[r2SCAN+rVV10] monoclinic Bi₃RhTe [P2₁/m]: volume = 29.0 Å³/atom
[DFT (r2SCAN)] monoclinic IrLa₂O₆ [P2₁/c]: Neel temperature = 46 K, mean field temperature = 65 K, Curie Weiss temperature = -98 K, magnon bandwidth = 14 meV, fastest magnon speed = 8.3 km/s, slowest magnon speed = 3.7 km/s
[hybrid DFT (HSE06)] NaCu2ScSi2Se6 [C2]: calculated least direct gap = 2.70 eV, calculated band gap with spin-orbit coupling = 2.49 eV
[HSE06 + SOC] rhombohedral O₂RbSc [R-3m], conduction electrons: highest power factor over relaxation time (300 K) = 11 ×10¹⁰ W/(m K² s), highest power factor over relaxation time (600 K) = 31 ×10¹⁰ W/(m K² s), highest power factor over relaxation time (900 K) = 56 ×10¹⁰ W/(m K² s)
[DFT (r2SCAN)] Al6As5Sb [P3m1], -3% biaxial strain in the (0001) plane: lattice constant a = 3.950 Å, lattice constant c = 20.29 Å, density = 3.988 g/cm³, mean distance to the nearest neighbour = 2.444 Å, shortest distance from Al to its first shell of neighbours = 2.432 Å, longest distance from Al to its first shell of neighbours = 2.647 Å
[DFT (r2SCAN)] tetragonal Mg₂Pd₉Te [P4/mmm]: nearest neighbours (Mg–Pd) = 2.76 Å, nearest neighbours (Pd–Pd) = 2.78 Å, nearest neighbours (Pd–Te) = 2.81 Å
[r2SCAN on a learned potential's paths] monoclinic zirconium dioxide [P2₁/c], Va_O migration, ion charge: -2, path: the easiest: migration barrier = 0.79 eV
[DFT (r2SCAN)] orthorhombic B₃W₂ [Imm2], (100) slab, film 7.6 angstroms in thickness: surface energy = 3.55 J/m2